{"formula": "NH4Al(CO3)(OH)2", "sg": "Pnma", "xc": "r2SCAN+rVV10", "E above hull [meV per atom]": 0.0, "cohesive energy of the solid [eV per atom]": 4.61, "calculated density [g/cm3]": 2.11}
{"formula": "K2LiNpBr6", "sg": "P21/c", "xc": "r2SCAN+U", "E above hull [meV per atom]": 30, "calculated density [g/cm3]": 4.10}
{"formula": "Rb3NpTi2O8", "sg": "P-3m1", "xc": "r2SCAN", "E above hull [meV per atom]": 66, "cohesive energy of the solid [eV per atom]": 5.64, "calculated density [g/cm3]": 4.72, "SOC-corrected formation energy [eV per atom]": -2.869}
{"formula": "CdP6N12H4", "sg": "Cmce", "xc": "r2SCAN", "E above hull [meV per atom]": 0.0, "cohesive energy of the solid [eV per atom]": 4.33, "calculated density [g/cm3]": 3.40}
{"formula": "Sr2BiGaSe5", "sg": "Cmc21", "xc": "r2SCAN+rVV10", "E above hull [meV per atom]": 1, "cohesive energy of the solid [eV per atom]": 3.95, "calculated density [g/cm3]": 5.75, "SOC-corrected formation energy [eV per atom]": -1.367}
{"formula": "Li5CuO2S", "sg": "P4/mmm", "xc": "r2SCAN", "E above hull [meV per atom]": 64, "cohesive energy of the solid [eV per atom]": 3.83, "calculated density [g/cm3]": 2.42}
{"formula": "C20H5F5", "sg": "P-1", "xc": "r2SCAN+rVV10", "E above hull [meV per atom]": 555, "cohesive energy of the solid [eV per atom]": 5.68, "calculated density [g/cm3]": 1.58}
{"formula": "Zn4O3S", "sg": "I-42m", "xc": "r2SCAN", "E above hull [meV per atom]": 68, "cohesive energy of the solid [eV per atom]": 3.58, "calculated density [g/cm3]": 5.29}
{"formula": "InCl4", "sg": "C2/m", "xc": "r2SCAN+rVV10", "E above hull [meV per atom]": 36, "cohesive energy of the solid [eV per atom]": 2.75, "calculated density [g/cm3]": 2.76}
{"formula": "Ba6AsP2N", "sg": "P21/c", "xc": "r2SCAN+rVV10", "E above hull [meV per atom]": 80, "cohesive energy of the solid [eV per atom]": 3.91, "calculated density [g/cm3]": 4.69}
{"formula": "Cs5NaBr6", "sg": "C2/m", "xc": "r2SCAN+rVV10", "E above hull [meV per atom]": 70, "cohesive energy of the solid [eV per atom]": 3.11, "calculated density [g/cm3]": 3.75}
{"formula": "NiAuF5", "sg": "C2/c", "xc": "r2SCAN+U", "E above hull [meV per atom]": 98, "calculated density [g/cm3]": 6.40, "SOC-corrected formation energy [eV per atom]": -1.601}
{"formula": "C8H9BrO2", "sg": "Pnma", "xc": "r2SCAN+rVV10", "E above hull [meV per atom]": 241, "cohesive energy of the solid [eV per atom]": 4.69, "calculated density [g/cm3]": 1.85}
{"formula": "K2CdSnCl6", "sg": "R3", "xc": "r2SCAN+rVV10", "E above hull [meV per atom]": 46, "cohesive energy of the solid [eV per atom]": 3.15, "calculated density [g/cm3]": 3.00, "SOC-corrected formation energy [eV per atom]": -1.695}
{"formula": "In2UBr4Cl2", "sg": "C2/m", "xc": "r2SCAN+U", "E above hull [meV per atom]": 76, "calculated density [g/cm3]": 4.45}
{"formula": "Tl3CePm2S6", "sg": "C2/m", "xc": "r2SCAN+rVV10", "remark": "4f levels left out", "E above hull [meV per atom]": 0.0, "calculated density [g/cm3]": 6.21, "net magnetisation (Pm-4f moments not included) [μB per formula unit]": 1}